First-principles data

O6 Sn2 Zr1 in P-31m, trigonal by r2SCAN meta-GGA → phonon free energy at 50 K 69 meV per atom, phonon free energy at 100 K 68 meV per atom, phonon free energy at 200 K 60 meV per atom, phonon free energy at 298 K 46 meV per atom, phonon free energy at 600 K -35 meV per atom, phonon free energy at 1000 K -196 meV per atom
Bi1 O19 Ta7 in P-6c2, hexagonal by r2SCAN meta-GGA → phonon free energy at 50 K 68 meV per atom, phonon free energy at 100 K 66 meV per atom, phonon free energy at 200 K 56 meV per atom, phonon free energy at 298 K 39 meV per atom, phonon free energy at 600 K -51 meV per atom, phonon free energy at 1000 K -224 meV per atom
Ba2 Ge1 Se4 in P21/m, monoclinic by r2SCAN+rVV10 → phonon free energy at 50 K 21 meV per atom, phonon free energy at 100 K 14 meV per atom, phonon free energy at 200 K -14 meV per atom, phonon free energy at 298 K -53 meV per atom, phonon free energy at 600 K -218 meV per atom, phonon free energy at 1000 K -497 meV per atom
Ni2FeSbO6 in R3 by r2SCAN+U → phonon free energy at 50 K 69 meV per atom, phonon free energy at 100 K 68 meV per atom, phonon free energy at 200 K 61 meV per atom, phonon free energy at 298 K 47 meV per atom, phonon free energy at 600 K -31 meV per atom, phonon free energy at 1000 K -191 meV per atom
Ba1 Cu1 S3 in P21, monoclinic by r2SCAN+rVV10 → phonon free energy at 50 K 33 meV per atom, phonon free energy at 100 K 28 meV per atom, phonon free energy at 200 K 8 meV per atom, phonon free energy at 298 K -23 meV per atom, phonon free energy at 600 K -160 meV per atom, phonon free energy at 1000 K -400 meV per atom
Cl4 Cs1 U1 in C2/c, monoclinic by r2SCAN+U → phonon free energy at 50 K 22 meV per atom, phonon free energy at 100 K 15 meV per atom, phonon free energy at 200 K -13 meV per atom, phonon free energy at 298 K -52 meV per atom, phonon free energy at 600 K -215 meV per atom, phonon free energy at 1000 K -491 meV per atom
F6 Mg1 Pb1 in R-3, rhombohedral by r2SCAN meta-GGA → phonon free energy at 50 K 51 meV per atom, phonon free energy at 100 K 48 meV per atom, phonon free energy at 200 K 35 meV per atom, phonon free energy at 298 K 13 meV per atom, phonon free energy at 600 K -93 meV per atom, phonon free energy at 1000 K -291 meV per atom
barringerite (diiron phosphide) by r2SCAN meta-GGA → phonon free energy at 50 K 47 meV per atom, phonon free energy at 100 K 45 meV per atom, phonon free energy at 200 K 34 meV per atom, phonon free energy at 298 K 14 meV per atom, phonon free energy at 600 K -88 meV per atom, phonon free energy at 1000 K -282 meV per atom
Li3AlBi2 in Ibam by r2SCAN meta-GGA → phonon free energy at 50 K 31 meV per atom, phonon free energy at 100 K 25 meV per atom, phonon free energy at 200 K 2 meV per atom, phonon free energy at 298 K -31 meV per atom, phonon free energy at 600 K -175 meV per atom, phonon free energy at 1000 K -426 meV per atom
ZrB12 in Fm-3m by r2SCAN meta-GGA → phonon free energy at 50 K 119 meV per atom, phonon free energy at 100 K 118 meV per atom, phonon free energy at 200 K 115 meV per atom, phonon free energy at 298 K 108 meV per atom, phonon free energy at 600 K 61 meV per atom, phonon free energy at 1000 K -49 meV per atom
orthorhombic ZnSiN2 in Pna21 by r2SCAN meta-GGA → phonon free energy at 50 K 93 meV per atom, phonon free energy at 100 K 92 meV per atom, phonon free energy at 200 K 87 meV per atom, phonon free energy at 298 K 76 meV per atom, phonon free energy at 600 K 11 meV per atom, phonon free energy at 1000 K -125 meV per atom
defect chalcopyrite cadmium gallium telluride by r2SCAN+rVV10 → phonon free energy at 50 K 21 meV per atom, phonon free energy at 100 K 14 meV per atom, phonon free energy at 200 K -14 meV per atom, phonon free energy at 298 K -53 meV per atom, phonon free energy at 600 K -218 meV per atom, phonon free energy at 1000 K -495 meV per atom
Ag1 Cd2 In1 Se4 in I-42m, tetragonal by r2SCAN+rVV10 → phonon free energy at 50 K 21 meV per atom, phonon free energy at 100 K 13 meV per atom, phonon free energy at 200 K -15 meV per atom, phonon free energy at 298 K -55 meV per atom, phonon free energy at 600 K -221 meV per atom, phonon free energy at 1000 K -502 meV per atom
SrAl2GeO6 in C2/c by r2SCAN meta-GGA → phonon free energy at 50 K 79 meV per atom, phonon free energy at 100 K 77 meV per atom, phonon free energy at 200 K 68 meV per atom, phonon free energy at 298 K 53 meV per atom, phonon free energy at 600 K -28 meV per atom, phonon free energy at 1000 K -189 meV per atom
Bi2B8O15 in P21 by r2SCAN meta-GGA → phonon free energy at 50 K 117 meV per atom, phonon free energy at 100 K 115 meV per atom, phonon free energy at 200 K 107 meV per atom, phonon free energy at 298 K 94 meV per atom, phonon free energy at 600 K 29 meV per atom, phonon free energy at 1000 K -106 meV per atom
N1 Ti3 Zn3 in Fd-3m, cubic by r2SCAN meta-GGA → phonon free energy at 50 K 45 meV per atom, phonon free energy at 100 K 43 meV per atom, phonon free energy at 200 K 31 meV per atom, phonon free energy at 298 K 9 meV per atom, phonon free energy at 600 K -99 meV per atom, phonon free energy at 1000 K -300 meV per atom